Calculated properties

1. Li2SnGeS4 (space group No. 121): r2SCAN+rVV10 net magnetic moment 0.00 μB per formula unit
2. HfWSi (space group No. 62): r2SCAN meta-GGA net magnetic moment 0.00 μB/formula unit
3. ScPt2InAl (space group No. 136): r2SCAN meta-GGA net magnetic moment 0.00 μB/formula unit
4. Rh4Ni3 (space group No. 8): optPBE-vdW net moment 2.43 μB/formula unit
5. Ba3Pd2O4Br2 (space group I4/mmm): r2SCAN+rVV10 magnetic moment 0.00 μB per formula unit
6. MnZn (space group No. 221): DFT (PBE) (remark: other calculations of this phase find no net moment) total spin moment 2.91 μB/formula unit
7. CaCoSn (space group No. 129): v2-sregTM (remark: other calculations of this phase find no net moment) magnetic moment 0.99 μB per formula unit
8. Co3GaAl2Zn (space group No. 12): r2SCAN meta-GGA (remark: doubtful; another spin order may be lower) magnetic moment 0.59 μB per formula unit
9. lithium selenide (Li2Se) (space group No. 109): r2SCAN meta-GGA total magnetic moment per formula unit 0.00 μB
10. RbLaSi(CN2)4 (space group No. 82): r2SCAN+rVV10 net moment 0.00 μB/formula unit
11. CuTa3Se6 (space group No. 36): r2SCAN meta-GGA total magnetic moment per formula unit 0.00 μB
12. magnesium orthovanadate (Mg3V2O8) (space group No. 64): HSE06 hybrid DFT total spin moment 0.00 μB/formula unit
13. TiReB (space group Cmcm): r2SCAN meta-GGA total magnetic moment 0.00 μB per formula unit
14. FeCoGeSi (space group P21): DFT (PBE) magnetic moment 1.05 μB/formula unit
15. Ag2TaSbO6 (space group No. 12): r2SCAN+rVV10 net moment per formula unit 0.00 μB
16. MgCdSb4 (space group F222): r2SCAN+rVV10 net moment 0.00 μB/formula unit
17. Ni2Rh2Pt (space group No. 139): r2SCAN meta-GGA magnetic moment per formula unit 0.00 μB
18. IrPtNiGa (space group P4/nmm): HISS (remark: doubtful: it relaxed to a cell whose proportions differ from the given one's by over 8%; another spin order may be lower) net moment 1.6 μB per formula unit
19. CuSc2S3Cl (space group R-3m): r2SCAN+D3 total spin moment 0.00 μB/formula unit
20. vanadium monoxide (VO) (space group No. 164): r2SCAN+U total spin moment 0.00 μB/formula unit
21. Li2B2O5 (space group C2): r2SCAN+rVV10 magnetic moment 0.00 μB/formula unit
22. Mg2Ni21B6 (space group No. 225): r2SCAN meta-GGA (remark: the magnetic order is undecided) net moment 0.00 μB/formula unit
23. BaCoF4 (space group Cmc21): HSE06+D3 (remark: in its own antiferromagnetic order) magnetic moment 0.00 μB per formula unit
24. C12H13CuNO3 (space group P-1): r2SCAN+rVV10 magnetic moment 0.00 μB per formula unit
25. Li2SnSeS2 (space group No. 36): HSE06 hybrid DFT total magnetic moment 0.00 μB/formula unit
26. inverse Heusler Fe2NiSi: r2SCAN meta-GGA total magnetic moment per formula unit 5.43 μB
27. LiBaBr3 (space group No. 11): r2SCAN meta-GGA net magnetic moment 0.00 μB per formula unit
28. BaNi3V2O8(OH)2 (space group R-3m): r2SCAN+U net moment 0.00 μB per formula unit
29. SrTmCuFeO5 (space group P4mm): r2SCAN+U (remark: 4f moments left out) net magnetic moment 0.00 μB per formula unit
30. antiperovskite Fe3RhN: revTPSS magnetic moment 8.89 μB/formula unit
31. Cs2InBr5 (space group No. 63): r2SCAN+rVV10 magnetic moment 0.00 μB per formula unit
32. PtMnSe4 (space group No. 10): HSE06 hybrid DFT (remark: not the ground state) magnetic moment 3.03 μB/formula unit